Calculated properties

Calculations on Pb2HgZnTe4 (Pmm2) with N12 yield a conventional cell volume of 311.0 Å³ and a number of formula units Z of 1.
With r2SCAN+rVV10, we obtain for Ni4Co3V9C36Cl32 (P1) a unit cell volume of 1373 Å³, a number of atoms in the cell of 84 and a volume per atom of 16.34 Å³.
Calculations on TiPTe (Immm) with GGA-PBEsol yield a unit-cell volume of 218.2 Å³ and a number of atoms in the cell of 12.
With r²SCAN, we obtain for Sr3PtAg (P21/c) a conventional cell volume (20 atoms) of 675.0 Å³.
Calculations on Y4N2Te3 (Pnnm) with r2SCANh yield a unit cell volume of 466.9 Å³, a number of atoms in the cell of 18 and a volume per atom of 25.94 Å³.
With rVV10, we obtain for PbSiP2 (R3m) a cell volume (hexagonal axes, Z = 3) of 320.6 Å³ and a volume per atom of 26.72 Å³.
With r2SCAN+rVV10, we obtain for CuAsS (R-3m) a conventional cell volume (hexagonal axes, Z = 6) of 335.2 Å³.
Calculations on Al2TiO5 (aluminum titanate) (Amm2) with r2SCAN+rVV10 yield a cell volume of 324.8 Å³, a number of atoms in the cell of 32 and a volume per atom of 10.15 Å³.
With r2SCAN+SOC, we obtain for Ag (silver) a cell volume of 69.06 Å³, a number of atoms in the cell of 4 and a volume per atom of 17.26 Å³.
Calculations on W8Re (I4/mmm) with LDA yield a unit-cell volume (18 atoms) of 275.3 Å³ and a volume per atom of 15.30 Å³.
Calculations on alpha-LiGaO2 (R-3m) with MS2 yield a volume of the unit cell (hexagonal axes) of 107.8 Å³, a number of atoms in the cell of 12 and a volume per atom of 8.982 Å³.
Calculations on PdPtNi4B2 (Amm2) with r²SCAN yield a unit-cell volume (16 atoms) of 165.4 Å³.
Calculations on NbTaV (Imma) with SevenNet-l3i5 (machine-learned potential) yield a cell volume of 207.1 Å³ and a number of formula units Z of 4.
With r²SCAN, we obtain for LuZnGa5 (P4/mmm) a volume of the unit cell (Z = 1) of 128.0 Å³ and a volume per atom of 18.29 Å³.
With PET-OMAD-S (machine-learned potential), we obtain for K2SrCr2O8 (R-3m) a unit cell volume (hexagonal axes, Z = 3) of 574.2 Å³.
With GGA-PBEsol, we obtain for HfSiC2 (P3m1) a volume of the unit cell (8 atoms) of 103.6 Å³.
Calculations on Ru (Im-3m) with r²SCAN yield a conventional cell volume of 27.96 Å³ and a number of atoms in the cell of 2.
Calculations on Pb7SeCl12 (R-3) with r2SCAN+rVV10 yield a unit-cell volume (hexagonal axes) of 2044 Å³, a number of formula units Z of 3 and a volume per atom of 34.06 Å³.
Calculations on In3GaN4 (R3m) with PET-MAD-S 1.6+D3(BJ) (machine-learned potential) yield a unit cell volume (hexagonal axes, 24 atoms) of 345.7 Å³.
Calculations on PtCuAsO (P4/nmm) with r²SCAN yield a unit cell volume of 133.1 Å³ and a number of atoms in the cell of 8.
Calculations on OsO2Br2 (Fmmm) with r2SCAN+D3(BJ) yield a volume of the conventional unit cell (20 atoms) of 413.5 Å³ and a volume per atom of 20.68 Å³.
With r2SCAN+rVV10, we obtain for Li2CdI4 (I-42m) a unit cell volume of 500.1 Å³, a number of formula units Z of 2 and a volume per atom of 35.72 Å³.
Calculations on CsH2As (C2) with r2SCAN+D3(BJ) yield a cell volume of 185.4 Å³ and a number of formula units Z of 2.
With r²SCAN, we obtain for Ta2CrMoP4 (P3m1) a unit cell volume of 116.6 Å³ and a number of formula units Z of 1.
Calculations on HAlO2 (R3m) with GGA-PBEsol yield a unit-cell volume (hexagonal axes) of 93.11 Å³ and a number of formula units Z of 3.
With r²SCAN, we obtain for antiperovskite Mn3IrN (Pm-3m) a volume of the conventional unit cell of 60.70 Å³, a number of atoms in the cell of 5 and a volume per atom of 12.14 Å³.
With r²SCAN, we obtain for NiBeP (F-43m) a unit cell volume (Z = 4) of 134.8 Å³ and a volume per atom of 11.23 Å³.
With SCAN, we obtain for Ga4SbAs3 (P-43m) a unit cell volume (8 atoms) of 194.2 Å³.
With r²SCAN, we obtain for LiVN2 (I-42d) a volume of the unit cell of 179.7 Å³ and a number of atoms in the cell of 16.
With GGA-PBEsol, we obtain for Th4N4I3Br (I4mm) a unit-cell volume (24 atoms) of 604.8 Å³ and a volume per atom of 25.20 Å³.
Calculations on BaMgAu2In2 (P-3m1) with GGA-PBEsol yield a volume of the unit cell of 151.2 Å³ and a number of atoms in the cell of 6.
With HSEsol, we obtain for Rh2FeAl (P4/mmm) a unit cell volume of 52.04 Å³, a number of formula units Z of 1 and a volume per atom of 13.01 Å³.